BaCr2S4 [Pmmn], T/K = 600
functional: r2SCAN
frequency below which heat is carried (50%): 88 cm-1
frequency below which heat is carried (90%): 197 cm-1

alpha-NdB3O6, point defect v(O), 8f site at (0.11, 0.11, 0.71), most favorable growth conditions for the defect
functional: r2SCAN with HSE06 band edges
formation energy with Fermi level at valence band top (charge +2): -5.58 eV
formation energy with Fermi level at valence band top (charge +1): -1.17 eV
formation energy with Fermi level at valence band top (charge 0): 1.92 eV
formation energy with Fermi level at valence band top (charge -1): 8.04 eV
formation energy with Fermi level at valence band top (charge -2): 14.31 eV

Sr2Ir2Cu [Immm]
functional: r2SCAN
states at the Fermi level: 0.29 per eV per atom

Ru2AlGe [P4/mmm]
functional: r2SCAN
states at the Fermi level per eV per atom of its element (Ru 4d): 0.78
states at the Fermi level per eV per atom of its element (Al 3p): 0.096
states at the Fermi level per eV per atom of its element (Ge 4s): 0.050
states at the Fermi level per eV per atom of its element (Ge 4p): 0.10

TaSbO4 [Pna21]
functional: r2SCAN
hole mass (along c): 2.1 m_e
hole mass (along a): 3.2 m_e
hole mass (along b): 4.3 m_e

LaGaB2O6 [R-3], fixed YGaB2O6 cell
functional: r2SCAN
remark: doubtful
hole mass (harmonic mean over directions): 2.214 m_e

Gd2FeSbO7 [Imma]
functional: r2SCAN+U
volume: 12.5 Å³/atom

C4H12Br4FeAs [F-43m], at 1 GPa
functional: r2SCAN+D3(BJ)
net magnetic moment: 0.23 μB/atom

Sr3Ni4In2 [C2/m]
functional: r2SCAN
width of hyperbolic range: 0.00 eV
mean interband ε2 from 800 to 2500 nm: 26

chalcopyrite CuBSe2, ε_biax = -4.5% in the (100) plane
functional: HSE06
volume: 16.2 Å³/atom

YInWO6 [P42nm], conduction-band electrons
functional: HSE06 with spin–orbit coupling
highest power factor over relaxation time (300 K): 10 ×10¹⁰ W/(m K² s)
highest power factor over relaxation time (600 K): 17 ×10¹⁰ W/(m K² s)
highest power factor over relaxation time (900 K): 19 ×10¹⁰ W/(m K² s)

La2Ru2Ga2B [C2/m]
functional: r2SCAN
quadrupole coupling size (Ru): 73.6 MHz
highest NQR line (Ru): 21.8 MHz
field gradient Vzz (Ga): -6.35 ×10²¹ V/m²
field gradient's asymmetry (Ga): 0.94
quadrupole coupling size (Ga): 26.2 MHz
highest NQR line (Ga): 14.9 MHz